DFT results

GeO2 [Pa-3]
functional: PBEsol
linear birefringence (e-ray index minus o-ray index): 0.000
experiment: GeO2 (hexagonal, P3121): size of the birefringence 0.04

LaTi2In3 [P4/mmm]
functional: PBEsol
wavenumber of the lowest-lying optical phonon at the Brillouin zone centre (negative if imaginary): 73.32 cm⁻¹

YCo2GeC [Cmcm]
functional: r2SCAN
volume: 13 Å³ per atom

NiSbF5 [P-1]
functional: r2SCAN+U and HSE06
strongest IR peak position: 340 cm⁻¹
intensity of the strongest IR band: 273 km/mol
combined IR intensity of all vibrational modes: 1979 km/mol
frequency of the highest polar LO mode: 570 cm⁻¹

Ba3La3MgSe8 [R-3m]
functional: r2SCAN+rVV10
volume-specific absorption cross-section σ_abs/V of a small sphere in H₂O (400–700 nm): 2.1 μm²/μm³
volume-specific absorption cross-section σ_abs/V of a small sphere in H₂O (700–1350 nm): 1.8 μm²/μm³

Ge3ScGaTe6 [R3m]
functional: rVV10
volume: 30 Å³ per atom

YScSn2 [Pmc21], 119Sn Mössbauer spectrum
functional: r2SCAN
average isomer shift relative to CaSnO3 or SnO2: 1.88 mm/s

TiBi4 [C2/c], (001) surface, 6.8 Å film
functional: HISS
remark: doubtful
calculated bandgap: 0.3 eV